First-principles data

PBEsol+D3 run on chalcopyrite zinc germanium arsenide finished: conventional cell volume = 349.9 Å³, number of atoms in the cell = 16
PET-OMat-S (machine-learned potential) run on LaCu2Ga3 (space group P6/mmm) finished: unit-cell volume = 106.1 Å³, number of atoms in the cell = 6
r²SCAN+U run on NiSc2O4 (space group P-1) finished: unit-cell volume = 233.9 Å³, number of atoms in the cell = 21
PBE+U run on ScAgMnO4 (space group Pmc21) finished: cell volume V = 319.5 Å³, number of formula units Z = 4
DFT-r2SCAN run on MoSi (space group P4/nmm) finished: volume of the unit cell (Z = 2) = 55.68 Å³
DFT-r2SCAN run on Ce3PdIn11 (space group P4/mmm) finished: unit cell volume (Z = 1) = 377.2 Å³
PBE+D3(BJ) run on Bi2InSbS6 (space group Cm) finished: volume of the unit cell = 472.9 Å³, number of formula units Z = 2
r²SCAN+rVV10 run on As2Se3 (arsenic triselenide) (space group C2/m) finished: volume of the conventional unit cell = 483.6 Å³, number of atoms in the cell = 20, volume per atom = 24.18 Å³
SevenNet-0 (machine-learned potential) run on NaAuICl (space group R3m) finished: conventional cell volume (hexagonal axes) = 456.2 Å³, number of atoms in the cell = 12, volume per atom = 38.02 Å³
r²SCAN+rVV10 run on CsSrAs (space group P-62m) finished: unit cell volume = 336.0 Å³, number of formula units Z = 3
DFT-PBEsol run on Hf3MoC2N2 (space group C2) finished: unit cell volume = 183.1 Å³, number of formula units Z = 2, volume per atom = 11.44 Å³
DFT-PBEsol run on Sc4P3S (space group Cmmm) finished: unit cell volume (16 atoms) = 286.2 Å³
SevenNet-0 (machine-learned potential) run on D019 trititanium aluminide finished: cell volume = 132.9 Å³, number of formula units Z = 2
GAM run on Sc4NO3 (space group Pm-3m) finished: unit cell volume = 92.11 Å³, number of atoms in the cell = 8
PET-OMat-S (machine-learned potential) run on Co3BSn (space group Pm-3m) finished: cell volume (Z = 1) = 57.83 Å³
HSE06+D3 run on SrCu2SiTe4 (space group I-42m) finished: volume of the unit cell = 428.2 Å³, number of formula units Z = 2
DFT-HSE06 run on CdCN2 (cadmium cyanamide) (space group C2/m) finished: conventional cell volume (Z = 2) = 107.4 Å³
DFT-HSE06 run on Cs2GeCl5Br (space group I4mm) finished: cell volume (18 atoms) = 595.3 Å³
r²SCAN+rVV10 run on BaGaN (space group Pmma) finished: volume of the unit cell (Z = 2) = 135.8 Å³
HSEsol run on TlSrI3 (space group Cmcm) finished: unit cell volume (Z = 4) = 832.8 Å³, volume per atom = 41.64 Å³
r²SCAN+D4 run on P2S7 (space group P-1) finished: volume of the unit cell = 435.2 Å³, number of formula units Z = 2, volume per atom = 24.18 Å³
r²SCAN+U run on ScV2O6 (space group P1) finished: cell volume = 320.8 Å³, number of atoms in the cell = 27
DFT-r2SCAN run on LiAgO2 (space group P42/mmc) finished: cell volume (Z = 2) = 92.24 Å³
r²SCAN+rVV10 run on PuS2I2 (space group C2/m) finished: cell volume (20 atoms) = 685.6 Å³, volume per atom = 34.28 Å³